DFT (r2SCAN) gives Ca2Ag5Zn2 (space group P4/mmm) an electrons per atom (filled shells, Ag 4d) of 9.9, a band centre from the Fermi level (filled shells, Ag 4d) of -5.09 eV, an electrons per atom (filled shells, Zn 3d) of 10 and a band centre from the Fermi level (filled shells, Zn 3d) of -7.56 eV.

DFT (r2SCAN) predicts that barium bismuth rhodium oxide (Ba2BiRhO6) (space group Fm-3m, no. 225) has a Curie temperature of 190 K, a mean field temperature of 241 K, a Curie Weiss temperature of 241 K and a magnon bandwidth of 90 meV.